DFT results

Compound & Space group & Method & Phosphorus electric field gradient (V$_{zz}$) [×10²¹ V/m²] & EFG asymmetry parameter η at the P site \\
\hline
EuSnP & P4/nmm & r2SCAN+rVV10 & 7.93 & 0.00 \\